Simulation summary

- Na$_7$Bi$_2$ (No. 224): PBE unit cell volume 547.2 Å³, number of atoms in the cell 18, volume per atom 30.40 Å³